Simulation summary

| compound | space group | system | method | remark | result |
|---|---|---|---|---|---|
| trigonal Mg2CaAs2 | P-3m1, #164 | missing As atom (VAs), at the defect's most favorable μ limit | r²SCAN with HSE06 band edges | further charges may be stable | formation energy with Fermi level at valence band top (charge +2) 0.15 eV; formation energy with Fermi level at valence band top (charge +1) 0.27 eV; formation energy with Fermi level at valence band top (charge 0) 2.15 eV |
| ScGaGe | Cmmm | - | DFT (r2SCAN) | - | resistivity times mean free path along worst axis 13.6 ×10⁻¹⁶ Ω m² |
| monoclinic Pt6Si5 | P21/m, #11 | - | DFT (r2SCAN) | - | mean Bader basin volume (Pt) 19.9 Å³; mean Bader basin volume (Si) 9.8 Å³ |
| BaAlBO4 | Cm | - | DFT (r2SCAN) | - | powder d 2.37 pm/V; largest d with pump and harmonic polarised alike 3.56 pm/V; Miller ratio 0.372 pm/V |
| rhombohedral AlF3(01-12) deposited on cubic CaO(100) | - | - | r²SCAN+rVV10 | - | work of separation 0.368 J/m²; shortest distance across 2.40 Å; interface dipole 0.0230 eV |
| trigonal Pb2V6O | P-3m1, #164 | - | DFT (LDA) | - | density of states within about 0.4 eV of the Fermi level 0.799 states/eV per atom |
| rhombohedral AlMo4Nb2Ti | R-3m, #166 | neutral Al antisite on the Nb site (AlNb), 32-atom supercell, elemental reference states | DFT-PBEsol | - | formation energy 0.03 eV |
| Rb3Y2InO6 | C2/m | - | DFT (r2SCAN) | - | mean electron effective mass 0.42 m_e |
| monoclinic Sn4InCu | C2/c, #15 | - | DFT (r2SCAN) | - | interband ε2 (0.5 eV) 199; interband ε2 (0.75 eV) 129; interband ε2 (1 eV) 82; interband ε2 (1.25 eV) 58; interband ε2 (1.5 eV) 44; interband ε2 (2 eV) 25 |
| Pd(001) on TiSi-ended Ti5Si3(10−11) (Mn5Si3 structure) | - | - | r²SCAN+rVV10 | this method failed its lab check | work of separation 4.70 J/m²; work of adhesion (at most twice the metal's surface energy) 4.20 J/m²; contact angle 0 degrees |
| orthorhombic ScYLa2 | Pmmm, #47 | - | DFT (r2SCAN) | metallic, and in good metals electrons carry most of the heat | bulk over shear modulus 1.69; longitudinal sound speed 3.41 km/s; transverse sound speed 1.96 km/s; mean sound speed 2.18 km/s; Debye temperature 202 K; minimum lattice thermal conductivity 0.40 W/(m K) |
| orthorhombic LaYO3 | Pnma | O vacancy, site 8d at 0.19 0.57 0.69 | DD-RSH-CAM | further charges may be stable | zero phonon line (hole capture at charge +1) 4.10 eV; mean phonon energy (hole capture at charge +1) 48 meV; emission peak if radiative (hole capture at charge +1) 3.04 eV |
| cubic SnBi12O20 | I23, #197 | - | DFT (r2SCAN) | - | bulk modulus 60 GPa |
| tetragonal Na2Ca2SeTeF2 | P4mm, #99 | - | hybrid DFT (HSE06) | - | calculated smallest direct gap 2.692 eV; hole mass (harmonic mean over directions) 0.619 m_e; shear modulus (Hill average) 16.91 GPa; Young's modulus (Hill average) 44.93 GPa; elastic constant C11 78.73 GPa; elastic constant C12 21.55 GPa |
| Ba2Ir2BSn2 | C2/m | - | HISS | - | density of states within about 0.4 eV of the Fermi level 0.287 states/eV per atom |
| triclinic PdCo2KBr8 | P-1, #2 | - | r²SCAN+U+rVV10 shifted to the HSE06 gap | - | calculated onset above band gap 0.15 eV; onset of direct absorption at 10 per μm 1.71 eV; direct absorption at 589 nm 17 per μm; efficiency of an ideal solar cell 0.5 μm thick by direct absorption 27.3 % |